Ti2VTe4 in C2/m
functional: r2SCAN+rVV10
E_above_hull: 0.0 meV per atom
atomization energy per atom: 4.36 eV per atom
D(EF): 0.21 per eV per atom
unenhanced Sommerfeld coefficient γ: 3.43 mJ/(mol K²)
D_calc: 6.36 g cm⁻³
DFT+SOC formation energy: -0.810 eV per atom

tetragonal SnTiO3
functional: r²SCAN
entropy of lattice vibrations at 50 K: 12.0 J/(mol K)
entropy of lattice vibrations at 100 K: 36.0 J/(mol K)
entropy of lattice vibrations at 200 K: 82.0 J/(mol K)
entropy of lattice vibrations at 298 K: 119.0 J/(mol K)
entropy of lattice vibrations at 600 K: 195.5 J/(mol K)
entropy of lattice vibrations at 1000 K: 256.5 J/(mol K)

Bi2Ba5O10 in Cc, #9
functional: r²SCAN
entropy of lattice vibrations at 50 K: 73 J/(mol K)
entropy of lattice vibrations at 100 K: 187 J/(mol K)
entropy of lattice vibrations at 200 K: 374 J/(mol K)
entropy of lattice vibrations at 298 K: 512 J/(mol K)
entropy of lattice vibrations at 600 K: 784 J/(mol K)
entropy of lattice vibrations at 1000 K: 994 J/(mol K)

Pd2CaSr in P4/mmm, #123
functional: r²SCAN
E_above_hull: 67 meV per atom
atomization energy per atom: 3.59 eV per atom
D(EF): 0.34 per eV per atom
unenhanced Sommerfeld coefficient γ: 3.24 mJ/(mol K²)
D_calc: 6.03 g cm⁻³

AlZn5Rh6 in Cmmm, #65
functional: r²SCAN
E_above_hull: 0.0 meV per atom
atomization energy per atom: 4.22 eV per atom
D(EF): 0.38 per eV per atom
unenhanced Sommerfeld coefficient γ: 10.9 mJ/(mol K²)
D_calc: 10.13 g cm⁻³

Sc3Ag4Si4 in Immm
functional: r²SCAN
E_above_hull: 73 meV per atom
atomization energy per atom: 4.24 eV per atom
D(EF): 0.24 per eV per atom
unenhanced Sommerfeld coefficient γ: 6.2 mJ/(mol K²)
D_calc: 5.83 g cm⁻³

Sn3Pd12Ge in P4/mmm, #123
functional: r²SCAN
E_above_hull: 25 meV per atom
atomization energy per atom: 4.39 eV per atom
D(EF): 0.22 per eV per atom
unenhanced Sommerfeld coefficient γ: 8.5 mJ/(mol K²)
D_calc: 11.27 g cm⁻³
DFT+SOC formation energy: -0.456 eV per atom

Ni3Sc4 in C2/m, #12
functional: r²SCAN
E_above_hull: 83 meV per atom
atomization energy per atom: 4.62 eV per atom
D(EF): 0.63 per eV per atom
unenhanced Sommerfeld coefficient γ: 10.36 mJ/(mol K²)
D_calc: 4.61 g cm⁻³

B2 GaRh
functional: PBEsol+DMFT
γel: 1.582 mJ/(mol K²)

NiCo2CuSn4 in C2/m, on the lattice of NiAu2CuSn4
functional: PBEsol+DMFT
γel: 21.928 mJ/(mol K²)

Au2AgCa6 in Immm, #71
functional: r²SCAN
E_above_hull: 44 meV per atom
atomization energy per atom: 2.94 eV per atom
D(EF): 0.71 per eV per atom
unenhanced Sommerfeld coefficient γ: 15.03 mJ/(mol K²)
D_calc: 4.52 g cm⁻³
DFT+SOC formation energy: -0.481 eV per atom

HgBa2Ge in Fm-3m, #225
functional: PET-OMAD-S (machine-learned potential)
minimum optical phonon frequency ω_min at the Γ point (imaginary modes negative): 47.34 cm⁻¹
mean coefficient of linear thermal expansion at T = 300 K: 19.95 10⁻⁶/K
Grüneisen parameter at 300 K: 1.476
isobaric heat capacity at 300 K: 101.40 J/(mol K)
entropy at 298.15 K: 222.32 J/(mol K)

amorphous In7As23S70
functional: r2SCAN+rVV10
remark: a learned potential made the glass
vibrational entropy S_vib at 300 K: 4.09 k_B per atom
zero-point vibrational energy (ZPVE): 38.1 meV per atom

Sc4GeTe4 in C2/m, #12
functional: r2SCAN+rVV10
isochoric molar heat capacity at 50 K: 76.5 J/(mol K)
isochoric molar heat capacity at 100 K: 153.9 J/(mol K)
isochoric molar heat capacity at 200 K: 201.6 J/(mol K)
isochoric molar heat capacity at 298 K: 214.2 J/(mol K)
isochoric molar heat capacity at 600 K: 221.4 J/(mol K)
isochoric molar heat capacity at 1000 K: 223.2 J/(mol K)

wolframite-type scandium tantalate (ScTaO4)
functional: r2SCAN, quasi-harmonic to first order, at constant pressure, with the electrons' part, if any
r2SCAN isobaric heat capacity at 300 K: 112.8 J/(mol K)

SnHf6Sb2 in P-62m, #189
functional: r²SCAN
E_above_hull: 42 meV per atom
atomization energy per atom: 5.61 eV per atom
D(EF): 0.29 per eV per atom
unenhanced Sommerfeld coefficient γ: 6.12 mJ/(mol K²)
D_calc: 12.03 g cm⁻³
DFT+SOC formation energy: -0.446 eV per atom

Zr5Ge3Te in C2/c
functional: a learned potential, harmonic, at constant volume, without any electrons' part, on a structure that the potential relaxed and DFT didn't
harmonic heat capacity at 298 K by a learned potential: 210.6 J/(mol K)

FeSrGe3 in I4mm, #107
functional: r²SCAN
E_above_hull: 142 meV per atom
atomization energy per atom: 3.84 eV per atom
D(EF): 0.34 per eV per atom
unenhanced Sommerfeld coefficient γ: 4.05 mJ/(mol K²)
D_calc: 6.02 g cm⁻³

Sn3ZnAu4Ba2 in P-4m2, #115
functional: r²SCAN
E_above_hull: 9 meV per atom
atomization energy per atom: 3.52 eV per atom
D(EF): 0.41 per eV per atom
unenhanced Sommerfeld coefficient γ: 9.6 mJ/(mol K²)
D_calc: 9.70 g cm⁻³
DFT+SOC formation energy: -0.629 eV per atom

Pd2La5Ge in I4/mcm, #140
functional: r²SCAN
E_above_hull: 44 meV per atom
atomization energy per atom: 4.64 eV per atom
D(EF): 0.82 per eV per atom
unenhanced Sommerfeld coefficient γ: 15.44 mJ/(mol K²)
D_calc: 7.20 g cm⁻³

VTiZrN3 in P3m1, #156, -1.5% biaxial strain in the (11-20) plane
functional: PBEsol+DMFT
γel: 19.908 mJ/(mol K²)

GaInPt5 in P4/mmm, #123
functional: r²SCAN
E_above_hull: 66 meV per atom
atomization energy per atom: 5.24 eV per atom
D(EF): 0.63 per eV per atom
unenhanced Sommerfeld coefficient γ: 10.36 mJ/(mol K²)
D_calc: 16.79 g cm⁻³
DFT+SOC formation energy: -0.393 eV per atom

FeTa2S6 in Cm
functional: r2SCAN+rVV10
isochoric molar heat capacity at 50 K: 31.5 J/(mol K)
isochoric molar heat capacity at 100 K: 86.4 J/(mol K)
isochoric molar heat capacity at 200 K: 163.8 J/(mol K)
isochoric molar heat capacity at 298 K: 192.6 J/(mol K)
isochoric molar heat capacity at 600 K: 216.0 J/(mol K)
isochoric molar heat capacity at 1000 K: 221.4 J/(mol K)

Rh2FeSb in I4/mmm
functional: r²SCAN
E_above_hull: 115 meV per atom
atomization energy per atom: 4.79 eV per atom
D(EF): 0.49 per eV per atom
unenhanced Sommerfeld coefficient γ: 4.64 mJ/(mol K²)
D_calc: 10.71 g cm⁻³
DFT+SOC formation energy: -0.257 eV per atom